HSE06 (on a learned potential's structures, which DFT didn't relax again where its forces were small, with any size correction from that potential's own relaxations, and in HSE06's lattice) predicts that NaGaSi₂O₆ [C2/c, #15] has a 3D migration barrier of interstitial H (HSE06) of 1.111 eV.